Calculated properties

## NpPuN3 (C2/m)
r2SCAN results
spontaneous magnetization: 0.91 T
Fermi-level spin polarization: 100 %

## AgIn2Ga (P4/mmm)
r2SCAN results
main component V_zz of the EFG tensor at Ga: -0.69 ×10²¹ V/m²
gallium electric field gradient (EFG) asymmetry parameter: 0.00
absolute value of eQV_zz/h at the gallium nucleus: 2.85 MHz
Ga NQR frequency ν_NQR (highest line): 1.42 MHz